First-principles data

When Zn7Ga2 (P-31m) is calculated with r2SCAN, the L* value is 93, the colour parameter a* is 5, the b* is 2 and the CIE 1976 a,b chroma is 5.
When MgZn<sub>2</sub>Al<sub>6</sub> (C2/m) is calculated with r2SCAN, the L* value is 95, the colour parameter a* is -1, the b* is -1 and the CIE 1976 a,b chroma is 2.
We ran r2SCAN on Hf<sub>8</sub>C<sub>2</sub>O (C2/m) and found that its L* value is 73, its colour parameter a* is 1, its b* is 0.00 and its CIE 1976 a,b chroma is 1.
We ran r2SCAN on MgZr3 (Pmmn) and found that its L* value is 81, its colour parameter a* is -1, its b* is 1 and its CIE 1976 a,b chroma is 2.